First-principles data

With PBEsol+DMFT, we obtain for a (1 0 0)-oriented TiLaGe surface (space group P4/nmm) (slab thickness = 4.1 Å) a Sommerfeld constant of 31.08 mJ/(mol K²).
With r2SCAN+rVV10, we obtain for MnEuBaS$_{3}$ (space group Cmcm) an energy above the convex hull of 50 meV atom⁻¹, a cohesive energy E$_{c}$ of 4.88 eV atom⁻¹, a DOS(E$_{F}$) of 0.24 per eV per atom, a bare electronic specific heat coefficient γ of 3.36 mJ/(mol K²) and a calculated density of 4.78 g cm⁻³.
With PBEsol+DMFT, we obtain for Pt$_{2}$WNb (space group Pmmm) a Sommerfeld constant of 8.192 mJ/(mol K²).
Calculations on GaPtTiLi (space group P4/nmm) with PBEsol+DMFT yield a Sommerfeld constant of 3.824 mJ/(mol K²).